DFT results

r2SCAN with HSE06 band edges predicts that v_H in laurionite-type lead iodide hydroxide (in equilibrium with the phases into which the crystal would decompose) (remark: further charges may be stable) has a formation energy for EF in the middle of the band gap of 0.39 eV.
mBEEF predicts that Ti4BN3 (space group Pm-3m) has a DOS near EF (about ±0.2 eV) of 0.342 states/eV per atom.
r²SCAN predicts that LiSrSbS3 (space group P2_1/c, No. 14) has a Sr NQCC (absolute value) of 23.8 MHz, a highest Sr NQR frequency of 3.85 MHz, a Sb-site Vzz of -23.8 ×10²¹ V/m², a η of the EFG at Sb of 0.34, a Sb NQCC (absolute value) of 312 MHz and a highest Sb NQR frequency of 91.6 MHz.
r2SCAN+U predicts that InCrF4 (space group C2/c, No. 15) (at 300 K) has a median group velocity vg of the heat carriers in the most thermally resistive direction of 1.7 km s⁻¹ and a median τ of heat-carrying phonons along the direction of lowest κ of 2.4 ps.
r²SCAN gives PtIn6Si2O9 (space group Fm-3m, No. 225) (at 600 K) a cubic-to-harmonic force ratio in percent at classical thermal displacements of 19, a percentage of the inverse lifetime of heat-carrying phonons due to four-phonon collisions of 21 and a percentage contribution of tunneling to thermal conductivity of 32.
PBE0 gives Nb on Hf's site next to Si on Hf's site in monoclinic HfO2 (space group P21/c) an association energy (positive if bound) for Nb_Hf[+1] + Si_Hf[+1] → (Nb_Hf–Si_Hf)[+2] of 0.15 eV, an association energy (positive if bound) for Nb_Hf[+1] + Si_Hf[0] → (Nb_Hf–Si_Hf)[+1] of 0.38 eV, an association energy (positive if bound) for Nb_Hf[0] + Si_Hf[0] → (Nb_Hf–Si_Hf)[0] of 0.06 eV, an association energy (positive if bound) for Nb_Hf[−1] + Si_Hf[0] → (Nb_Hf–Si_Hf)[−1] of 0.17 eV and an association energy (positive if bound) for Nb_Hf[−1] + Si_Hf[−1] → (Nb_Hf–Si_Hf)[−2] of 0.01 eV.
PBEsol+DMFT gives v_Ni[0] (14-fold site) in Co5Ni2Ge4 (space group P3m1, No. 156) (33-atom cell) a largest persistent d-electron local moment in the paramagnet of 0.929 Bohr magnetons and a largest instantaneous d-shell moment m_inst of 1.622 Bohr magnetons.
r²SCAN predicts that Ni6Pt5Ga (space group Immm, No. 71) has a maximum ρλ over the transport axes of 12.2 ×10⁻¹⁶ Ω m² and a spin polarization of the current of 53 %.